Compound, Space group, Method, Remark, Result
HfZrC2, P-6m2, DFT (PBEsol), -, unit cell volume 49.77 Å³; number of atoms in the cell 4
Tm2In, P63/mmc, DFT (PBEsol), -, volume of the unit cell 164.0 Å³; number of atoms in the cell 6
CuInPbS3, #63, PET-OMat-S (machine-learned potential), -, unit cell volume 512.5 Å³; number of formula units Z 4
Br2CsI4RbSn, #8, DFT (PBE), -, volume of the conventional unit cell (Z = 2) 815.3 Å³
C6H11Cl3O2, #14, r2SCAN+D4, -, unit-cell volume 886.4 Å³; number of atoms in the cell 88
Na2S3Si, #36, BEEF-vdW, -, volume of the conventional unit cell (24 atoms) 585.5 Å³
Cu3F4H2O2, #14, DFT (r2SCAN), -, volume of the unit cell 211.9 Å³; number of atoms in the cell 22; volume per atom 9.630 Å³
BaFe2O6Ti, #12, r2SCAN+U, -, conventional cell volume 523.6 Å³; number of formula units Z 4
Pt2SiGe3, P3m1, hybrid DFT (HSE06), -, volume of the unit cell 128.3 Å³; number of formula units Z 1
CrO6TaTl, #46, PBE+U, -, volume of the unit cell (36 atoms) 581.4 Å³
AgPSe, #62, DFT (PBEsol), -, unit-cell volume (Z = 4) 264.1 Å³
CNTaZr, #160, PET-OMAD-S (machine-learned potential), -, "cell volume (hexagonal axes, Z = 3) 137.0 Å³"
Hg5S2Se3, #160, rev-vdW-DF2, -, unit cell volume (hexagonal axes) 872.9 Å³; number of formula units Z 3
Al3CuRu2, #51, PET-OMAD-S (machine-learned potential), -, cell volume 156.8 Å³; number of formula units Z 2
MnAl2PbO6, R3, GAM, not the ground state, "unit cell volume (hexagonal axes, 30 atoms) 326.7 Å³"
NaCuAlF6, P-31c, DFT (r2SCAN), -, cell volume V 215.5 Å³; number of formula units Z 2
hexagonal Na3Sb, -, DFT (PBEsol), -, volume of the unit cell 231.1 Å³; number of atoms in the cell 8
ordered CdS0.2Te0.8, #82, SG4, -, unit cell volume (20 atoms) 641.5 Å³
Na2WTcO6, P21/c, r2SCAN+rVV10, -, unit cell volume (Z = 2) 223.2 Å³
CdPbS3Sn, #156, N12, -, cell volume V (Z = 1) 139.4 Å³
SiO2, Cc, DFT (PBEsol), -, cell volume (24 atoms) 372.2 Å³; volume per atom 15.51 Å³
dhcp Co, -, EAM (force field), -, cell volume V 44.93 Å³; number of atoms in the cell 4; volume per atom 11.23 Å³
Sc6VTe2, P-62m, DFT (r2SCAN), -, conventional cell volume (Z = 1) 205.2 Å³; volume per atom 22.80 Å³
BeCu2O4, #141, r2SCAN+U, -, unit cell volume 264.0 Å³; number of atoms in the cell 28
CdHgSeTe, #25, DFT-LDA, -, unit cell volume 122.9 Å³; number of formula units Z 1
F4NaTl, #141, DFT (r2SCAN), -, unit-cell volume (24 atoms) 308.9 Å³
Cu3Pt, #12, hybrid DFT (HSE06), -, unit cell volume 103.1 Å³; number of formula units Z 2; volume per atom 12.89 Å³
BiLa2Te3, #49, r2SCAN+rVV10, -, unit cell volume 387.2 Å³; number of atoms in the cell 12
ZrRhSb, F-43m, DFT (r2SCAN), -, unit cell volume 249.6 Å³; number of atoms in the cell 12
Ba2Sn3Zn6, #189, DFT (r2SCAN), -, unit cell volume (Z = 1) 270.4 Å³
Ir3Pt3Rh2, #21, PET-OMAD-S (machine-learned potential), -, unit cell volume (Z = 2) 227.3 Å³
F6InSb, #148, DFT (r2SCAN), -, unit cell volume (hexagonal axes) 378.5 Å³; number of atoms in the cell 24